Computed values

Formula, Symmetry, System, Functional, Remark, Formation energy with the Fermi level at midgap [eV]
Bi4Ni4Hf3, "I-42m, no. 121", "substitutional tellurium on the bismuth site, growth environment most conducive to this defect, lattice site 4c (0, 0.5, 0)", r2SCAN with HSE06 band edges, further charges may be stable, 0.26